DFT results

Formula & Space group & Case & Functional & Share of the heat-carrying phonons' scattering that is by four-phonon collisions at 300 K by the Boltzmann equation in a learned potential [%] & Free path beyond which half of the heat is carried at 300 K by the Boltzmann equation in a learned potential [nm] & Lattice thermal conductivity along a at 300 K by the Boltzmann equation in a learned potential [W/(m K)] & Lattice thermal conductivity along b at 300 K by the Boltzmann equation in a learned potential [W/(m K)] & Lattice thermal conductivity along c at 300 K by the Boltzmann equation in a learned potential [W/(m K)] \\
\hline
Sc$_{2}$Hf$_{4}$Zr$_{4}$Co$_{9}$CuBi$_{10}$ & P$\bar{4}$ & temperature: 300 & Boltzmann equation in PET-MAD, on a structure that the potential relaxed and DFT didn't & 4.3 & 59.1 & 6.18 & 6.18 & 8.67 \\